At the optPBE-vdW level, the (10-10) surface of Sc4AgIn2Ga (R-3m) (4.2 Å film) shows an electron work function of 3.76 eV.
At the GGA-PBEsol level, HfO₄V (C2/m) shows a volume of 12.8 Å3/atom.
According to PET-OMAD-S+D3(BJ) (machine-learned potential), Ag₂I₄Mg (Cmmm) has a volume of 28.6 Å3/atom.
According to r²SCAN, half-Heusler PtSbTb has a one-dimensional rms displacement of Tb atoms at 0 K of 0.031 Å, a one-dimensional rms displacement of Pt atoms at 0 K of 0.033 Å and a one-dimensional rms displacement of Sb atoms at 0 K of 0.034 Å.
According to r2SCAN+rVV10, MgS2 (Pa-3) (partner: Ag(001)) has a r2SCAN+rVV10 work of adhesion Wad with Ag(001) of 0.73 J m⁻², a ratio of work of adhesion to work of cohesion for the interface with Ag(001) (DFT, r2SCAN+rVV10) of 0.29 and an interface energy with Ag(001) (r2SCAN+rVV10) of 1.16 J m⁻².
According to r2SCAN with HSE06 band edges, Li on Mg's site in Mg3Nb2O8 (Cmce) (site 8e at 0.25 0.13 0.25, in the growth that favours it most) (remark: further charges may be stable) has a defect formation energy ΔHD,q (q = +1, EF = EV) of 2.27 eV, a defect formation energy ΔHD,q (q = 0, EF = EV) of 2.12 eV and a defect formation energy ΔHD,q (q = -1, EF = EV) of 3.30 eV.
According to r2SCAN+rVV10, LiInI4 (P21/c) has an energy separation ΔE to the next valence band of 0.00 eV.
At the r²SCAN level, AsAuLa (P6₃/mmc) shows an imaginary dielectric function ε2 (interband only) at 3 eV of 15 and an imaginary dielectric function ε2 (interband only) at 5 eV of 9.6.
At the PBEsol+DMFT level, the neutral Ti vacancy (site 1 of 2) in BiN₂SnTi₄ (P6̄m2) (32-atom supercell) shows a largest lasting magnetic moment of any d shell in the paramagnetic regime of 0.206 μB and a max. d-shell μ_inst of 1.580 μB.
According to r2SCAN shifted to the HSE06 gap, H₄NiSr₂ (Pmmn) has a refractive index n (λ → ∞) of 2.37, a high-frequency dielectric constant ε∞ of 5.61, a n(589 nm) of 2.59, a birefringence in the long-wavelength limit of 0.265, a birefringence (λ = 589 nm) of 0.016 and an optical absorption edge at 1 μm⁻¹ (direct transitions only) of 1.58 eV.
According to HSE, a Si-on-Zn antisite defect in wurtzite-stannite Cu₂S₄SiZn (remark: further charges may be stable) has a (2+/+) level relative to the valence band maximum of 0.90 eV, a (2+/+) level's depth below the conduction band minimum of 1.77 eV, a (+/0) level relative to the valence band maximum of 0.96 eV, a (+/0) level's depth below the conduction band minimum of 1.70 eV, a (0/2−) level relative to the valence band maximum of 2.38 eV and a (0/2−) level's depth below the conduction band minimum of 0.29 eV.
According to r²SCAN, Cd₅MgS₆ (R3) has a lowest zone-centre optic mode frequency (negative when imaginary) of 44.99 cm⁻¹, an average high-frequency dielectric constant of 5.056 and a direction-averaged n(0) of 2.248.
According to r²SCAN, HgTlZn₁₀ (I4₁/amd) has a formation energy from the elements of 0.04 eV per atom.
According to HSEsol, Dy4GaSbS9 (Aea2) (remark: 4f levels left out) has a calculated bandgap energy of 3.03 eV. Measurements on it find a band gap of 2.58 eV (orthorhombic).
According to r²SCAN, Fe₂S₈SiZn₃ (P2₁) has a bulk modulus B0 of 40 GPa.
At the GGA-PBEsol level, Br₄Cs₂H₂S (I4/mmm) shows a me* of 0.53 m₀.
According to r²SCAN, CuGeNd₃S₇ (P6₃) has a K/μ of 1.92, a speed of sound (longitudinal) of 4.85 km s⁻¹, a shear-wave speed cs of 2.69 km s⁻¹, a Debye-averaged speed of sound of 2.99 km s⁻¹, a Debye temperature (ΘD) of 318 K and a κL,min of 0.73 W/(m K).
At the HSE06+D3(BJ) level, an ultrathin sheet of Br₆Mg₂V (C2/m) (2 monolayers) shows a magnetic moment of 0.33 μB/atom.
At the r2SCAN+rVV10 level, Sr5LaTe6 (C2/m) shows a single-crystal elastic constant C44 of 35.4 GPa, a single-crystal elastic constant C55 of 35.1 GPa, a single-crystal elastic constant C66 of 25.5 GPa, a single-crystal elastic constant C15 of -13.6 GPa, a single-crystal elastic constant C25 of 13.9 GPa and a single-crystal elastic constant C35 of 0.1 GPa.
According to r²SCAN, Ga₃Ir₄La₂Ti (P4̄m2) has a reflectance dip wavelength of 620 nm and a reflectivity at the dip wavelength of 48 %.
At the r2SCAN+rVV10 level, Te₂W (P6̄m2) shows a calculated min. direct gap of 1.082 eV.
At the r²SCAN level, Ba3ZnSn3 (C2/m) shows a first-neighbor distance r(Zn–Sn) of 2.81 Å, a dNN(Sn–Sn) of 2.99 Å and a first-neighbor distance r(Ba–Sn) of 3.51 Å.
At the r2SCAN+rVV10 level, BrCCe (C2/m) shows an energy above the hull (EAH) of 13 meV/atom, an E_coh of 5.77 eV per atom and a mass per unit volume of 5.44 g/cm3.
According to r²SCAN, BaPdZnAl (R3m) has a volume of 24.9 Å3/atom.
According to r2SCAN+rVV10 and HSE06, MnSeTeZn (R3m) has a high-frequency dielectric constant ε∞ of 6.26, a phonon contribution to the static permittivity of 2.51, a refractive index of 2.50, an optical birefringence of 0.040, a normal-incidence reflectivity from ε∞ of 0.184 and an electronic dipole polarizability of 16.1 Å³ per formula unit.
According to r²SCAN, CaNiRhSi₂ (I4̄m2) has a formation energy from the elements of -0.81 eV per atom.
At the r2SCAN, harmonic level, HfTi2O (Cmmm) shows a maximum phonon frequency (r2SCAN) of 556 cm⁻¹, a lowest cell-doubling phonon frequency (r2SCAN, negative if imaginary) of 90 cm⁻¹, an upper-to-lower edge frequency ratio of the lowest phonon band gap (r2SCAN, 1 if no gap) of 1.16 and a CV per unit volume at 298 K (r²SCAN, harmonic) of 2.44 MJ/(m³·K).
At the HSE level, MgSr₂Zn (P4/mmm) (+2.25% shear deformation between [100] and [001]) shows a lowest zone-centre optic mode frequency (negative when imaginary) of 75.15 cm⁻¹.
At the r²SCAN level, Ca2RhIr3P4 (P-4m2) shows a hyperbolic bandwidth of 0.00 eV and an average imaginary part of the interband relative permittivity (800–2500 nm) of 36.
At the r²SCAN level, In₁₇MnMo₃O₃₆ (P1) (remark: the magnetic order is undecided) shows a maximum atomic magnetic moment μ_max of 3.25 μB, a magnetisation μ0M of 0.07 T and an energy advantage of parallel spin alignment over the best alternative arrangement of 0.0 meV per magnetic atom.
At the r²SCAN level, SrPdGa (Pbcm) shows an ωp of 3.32 eV, a root-mean-square Fermi velocity of 5.18 ×10⁵ m/s, a ρλ of 26.0 ×10⁻¹⁶ Ω m², a minimum plasma frequency of 1.64 eV, an ωp,max of 4.43 eV and a ρλ product along the best axis of 16.7 ×10⁻¹⁶ Ω m².
At the r²SCAN level, KPZn (P6₃/mmc) (at 600 kelvin) shows a lattice component of thermal conductivity (κl) of 2.7 W/(m K), a κ_lat without phonon-isotope scattering of 2.7 W/(m K), a κL at 100 nm grain size of 2.3 W/(m K), a phonon thermal diffusivity Dph of 1.6 mm²/s, a heat capacity at constant volume (Cv) of 1.68 MJ/(m³ K) and an anharmonic phonon linewidth as a percentage of phonon frequency (weighted by heat capacity) of 2.6.